First-principles data

At the SevenNet-0 (machine-learned potential) level, orthorhombic FeMnWMoV4 in No. 25 (1 + 1 superlattice) shows a θ_D from elastic constants of 205.8 K.
According to PBEsol, orthorhombic Pd5Fe in No. 65 has an electronic mean free path λ at T = 300 K weighted by contribution to the current of 37 nm and a spin polarisation of the current towards the majority spin of 75 %.
At the rVV10 level, NaBrO3 in P213 shows a speed of sound for longitudinal waves of 4.28 km/s, a shear-wave speed of 2.42 km/s and a Debye temperature T_D of 324 K. In experiments on it, the longitudinal speed of sound is 3.945 km/s (cubic, single crystal, 300 K, Hill average of single-crystal constants, adiabatic, ultrasonic pulse), the transverse speed of sound is 2.235 km/s (cubic, single crystal, 298 K, Hill average of single-crystal constants, adiabatic, ultrasonic pulse) and the Debye temperature is 300 K (300 K, from elastic constants, Hill average from single-crystal elastic constants, ultrasonic pulse).
According to r²SCAN and r²SCAN+rVV10, HgCd2S3 in Cmc21 (remark: signs depend on the cell's orientation) has an EO coefficient r33 of 6.94 pm/V, an EO coefficient r23 of -3.65 pm/V, an EO coefficient r42 of -2.87 pm/V, an EO coefficient r51 of -2.77 pm/V and an EO coefficient r13 of -2.69 pm/V.